Tl4CeS4 (#12)
functional: r2SCAN+rVV10
mean atomic volume: 27.8 A^3/atom

BaCaRu2Si2 (#99)
functional: r2SCAN
ħω_p (intraband, unscreened): 2.38 eV
lowest plasmon energy: 11.86 eV
solar-weighted absorptance of an optically thick sample: 56 %
T_lum (film thickness 10 nm): 38 %
spectral width of the hyperbolic regime: 0.00 eV
mean imaginary dielectric constant ε₂ due to interband transitions at wavelengths of 800 to 2500 nm: 21

Tl3TaSeS3 (#160)
functional: r2SCAN+rVV10
bulk modulus K: 27 GPa

AlN (Fm-3m), Ti on Al's site, in the growth that favours it most
functional: r2SCAN with HSE06 band edges
formation energy with the Fermi level at midgap: 1.81 eV